Simulation summary

According to HSE06+D3, rhombohedral magnesium ruthenium iodide Mg3RuI8 in No. 166 has a cell volume (hexagonal axes, Z = 3) of 1114 Å³ and a volume per atom of 30.94 Å³.